Within GGA-PBE, Ba2 O6 Ti1 Zr1 in P4mm, tetragonal is found to have a unit cell volume of 142.1 Å³ and a number of formula units Z of 1.